Calculated properties

compound	space group	theory	result
InRh3Te5	P2/m	r2SCAN	nearest-neighbour Rh–Te distance 2.58 Å; nearest-neighbour In–Rh distance 2.75 Å
neodymium diselenide	P2_1/c	r2SCAN+rVV10	nearest-neighbour Se–Se distance 2.50 Å; nearest-neighbour Nd–Se distance 2.98 Å
Al2 Eu2 Ge4 Sr1	C2/m	r2SCAN	nearest-neighbour Al–Ge distance 2.52 Å; nearest-neighbour Ge–Ge distance 2.60 Å; nearest-neighbour Eu–Ge distance 3.04 Å; nearest-neighbour Sr–Ge distance 3.22 Å
Ir1 Pt2 Rh2	Immm	r2SCAN	nearest-neighbour Rh–Rh distance 2.64 Å; nearest-neighbour Ir–Pt distance 2.71 Å; nearest-neighbour Rh–Ir distance 2.71 Å
Al1 Cu2 Ni1 S4	C2	r2SCAN	nearest-neighbour Ni–S distance 2.23 Å; nearest-neighbour Al–S distance 2.26 Å; nearest-neighbour Cu–S distance 2.27 Å
Li2NpPuF8	I-4	r2SCAN	nearest-neighbour Li–F distance 1.90 Å; nearest-neighbour Pu–F distance 2.37 Å; nearest-neighbour Np–F distance 2.38 Å
Pd2PtAu3	P-1	r2SCAN	nearest-neighbour Pd–Pt distance 2.75 Å; nearest-neighbour Pd–Au distance 2.81 Å; nearest-neighbour Au–Au distance 2.82 Å
C8H9N3O2	P-1	r2SCAN+rVV10	nearest-neighbour C–H distance 1.08 Å; nearest-neighbour C–N distance 1.29 Å; nearest-neighbour C–O distance 1.33 Å
Fe2 Pd8 Ti1	C2/m	r2SCAN	nearest-neighbour Fe–Pd distance 2.61 Å; nearest-neighbour Ti–Pd distance 2.67 Å
LiZn(SO4)F	Pnma	r2SCAN	nearest-neighbour S–O distance 1.47 Å; nearest-neighbour Zn–O distance 1.98 Å; nearest-neighbour Zn–F distance 1.99 Å; nearest-neighbour Li–F distance 2.03 Å
HfTe2	P63mc	r2SCAN+rVV10	nearest-neighbour Hf–Te distance 2.88 Å
Ni1 Sc2 Sn2	C2/m	r2SCAN	nearest-neighbour Ni–Sn distance 2.50 Å; nearest-neighbour Sc–Ni distance 2.93 Å; nearest-neighbour Sc–Sn distance 2.94 Å
MnFeRh6	P4/mmm	r2SCAN	nearest-neighbour Fe–Rh distance 2.66 Å; nearest-neighbour Rh–Rh distance 2.66 Å; nearest-neighbour Mn–Rh distance 2.68 Å
Ca1 La3 Ru1	Cm	r2SCAN	nearest-neighbour La–Ru distance 2.64 Å; nearest-neighbour Ca–Ru distance 3.01 Å; nearest-neighbour Ca–Ca distance 3.94 Å
Ca1 O6 Sn1 Te1	P-31c	r2SCAN	nearest-neighbour Te–O distance 1.93 Å; nearest-neighbour Sn–O distance 2.07 Å; nearest-neighbour Ca–O distance 2.40 Å
Ni2SbAs	Pbcm	r2SCAN	nearest-neighbour Ni–As distance 2.42 Å; nearest-neighbour Ni–Sb distance 2.56 Å